First-principles data

Q: What does r²SCAN give for trigonal Fe-Co compound Fe7Co2 (space group P-3m1)?
A: The density is 8.22 g/cm³, the energy above competing phases is 11 meV/atom, the cohesive energy is 4.78 eV/atom and the states at Fermi level is 0.33 per eV per atom.

Task: estimate the r²SCAN result for tetragonal Ta-Al-W compound Ta4AlW5 (space group P4/mmm).
Answer: lattice constant a 3.278 Å, lattice constant c 15.39 Å, density 16.77 g/cm³, mean distance to the nearest neighbour 2.769 Å, shortest distance from W to its first shell of neighbours 2.685 Å and longest distance from W to its first shell of neighbours 3.278 Å

Q: What does r²SCAN+rVV10 give for cubic Ca6CeTe8 (calcium cerium telluride) (space group Fm-3m)?
A: The energy above hull is 59 meV/atom, the cohesive energy is 4.30 eV/atom, the density is 4.59 g/cm³ and the formation energy with spin-orbit coupling is -1.782 eV/atom.

Q: What does PBEsol+DMFT give for tetragonal Ti-Hf-Ga compound Ti2HfGa5 (space group I4mm) (keeping the Sc2HfGa5 lattice)?
A: The calculated band gap is 0.00 eV.